| Compound | Space group | Case | Method | Remark | Result |
|---|---|---|---|---|---|
| ZrSeS | P3m1, #156 | p-type carriers | HSE06 + spin-orbit coupling | - | Seebeck coefficient at 900 K (doping 1e+18 per cm³) 634 μV/K; Seebeck coefficient at 900 K (doping 1e+19 per cm³) 458 μV/K; Seebeck coefficient at 900 K (doping 1e+20 per cm³) 268 μV/K; Seebeck coefficient at 900 K (doping 1e+21 per cm³) 112 μV/K |
| CdAl4Sb4S | R3m, #160 | silicon atom occupying an aluminum lattice site, site 3a at 0 0 0.6 | r2SCAN+rVV10 with HSE06 band edges | - | transition level above valence band (+1/0) 1.32 eV; transition level below conduction band (+1/0) 0.02 eV |
| ScZrLiZn | P4mm, #99 | - | r2SCAN+D3(BJ) | - | volume 19 Å³/atom |
| NiTcCl6 | P-31m | - | hybrid DFT (HSE06) | - | computed least direct gap 3.08 eV |
| Ga4Al3P3Sb4 | R3m, #160 | -0.8% biaxial strain in the (0001) plane | SevenNet-0 (machine-learned potential) | - | volume 25 Å³/atom |
| CuZn3InS5 | P1, #1 | indium-site vacancy, site 1a at 0.5 0.06 0.8 | r2SCAN with HSE06 band edges | further charges may be stable | zero phonon line (electron capture at charge +1) 1.39 eV; relaxation energy (electron capture at charge +1) 1.29 eV |
| Sc3HfAu4 | R-3m, #166 | - | DFT (r2SCAN) | - | field gradient Vzz (Hf) -0.08 ×10²¹ V/m²; field gradient's asymmetry (Hf) 0.00; quadrupole coupling size (Hf) 6.57 MHz; highest NQR line (Hf) 1.41 MHz |
| Ba2MgMoO6 | Fm-3m | - | DFT (r2SCAN) | - | electrons per atom (filled shells, Ba 5p) 5.9; band centre from the valence band top (filled shells, Ba 5p) -10.23 eV; electrons per atom (filled shells, Mo 4d) 3.4; band centre from the valence band top (filled shells, Mo 4d) -3.92 eV; electrons per atom (filled shells, O 2p) 5.1; band centre from the valence band top (filled shells, O 2p) -1.90 eV |
| ZrNb3Cr2Mn6(20-1) surface | Cm, #8 | - | DFT (r2SCAN) | - | surface energy 2.4 J/m2 |
| Tl2VF5 | C2/c | - | r2SCAN+U | - | distance to the next valence band of its spin 0.00 eV |
| MgMn2O4 | I41/amd | - | hybrid DFT (HSE06) | - | sizes of the largest moments within atomic spheres (Mn) 3.33 μB |
| Fm-3m PaAs(100) on an I4/mmm barium peroxide (001) substrate | - | - | r2SCAN+rVV10 with HSE06 band edges | this method failed a lab check: a barrier's change between two metals on one substrate | electron barrier 2.66 eV; hole barrier 1.19 eV |